crystal & space group & case & functional & result \\
\hline
alpha-Si$_{3}$N$_{4}$ & P31c, trigonal & point defect P$_{N}$, 6c lattice site at (0.0, 0.69, 0.04) in reduced coordinates & r²SCAN with HSE06 band edges & N$_{unpaired}$ (q = +2) 0.00; N$_{unpaired}$ (q = +1) 1; N$_{unpaired}$ (q = 0) 0.00; N$_{unpaired}$ (q = -2) 0.00 \\
TiHfBa$_{2}$O$_{6}$ & P4mm, tetragonal & self-localized hole & DFT (r2SCAN) & polaron binding energy 0.26 eV; energy level above the valence band maximum 1.40 eV; strain energy of the distorted lattice 1.14 eV; migration barrier 0.26 eV \\
Fe4TeSe3 & Amm2 & - & r²SCAN+rVV10 & bulk layer spacing d 5.73 angstrom; distance of closest approach between atoms of different layers 3.78 angstrom \\
PtMo & Amm2, orthorhombic & - & hybrid DFT (HSE06) & lowest optical phonon frequency at Γ (imaginary shown as negative) 118.6 cm^-1 \\
LaZnSbO & R-3m & - & DFT (r2SCAN) & ∂E$_{g}$/∂p -3.7 meV/GPa; calculated hydrostatic deformation potential of the gap (dE_g/dlnV) 0.26 eV; calculated rate of change of the minimum vertical gap with the natural logarithm of volume 0.02 eV; modulus of hydrostatic compression 71.3 GPa \\
Sn$_{6}$Mn$_{6}$Zr(10$\bar{1}$1) slab & P6/mmm, hexagonal & - & RPBE & E$_{surf}$ 0.96 J m⁻² \\
VCa$_{2}$O$_{3}$ & Immm, orthorhombic & evaluated at temperature T = 300 K & r²SCAN+U & frequency ω at which the normalized cumulative κ$_{L}$ of 100 nm grains reaches 50% 157 cm^-1; frequency ω at which the normalized cumulative κ$_{L}$ of 100 nm grains reaches 90% 291 cm^-1 \\
Sn$_{3}$AuPd$_{5}$ & P6$_{3}$/mcm, hexagonal & - & DFT (r2SCAN) & optical reflectivity R at 450 nm 45 %; optical reflectivity R at 550 nm 51 %; optical reflectivity R at 633 nm 57 %; optical reflectivity R at 650 nm 58 % \\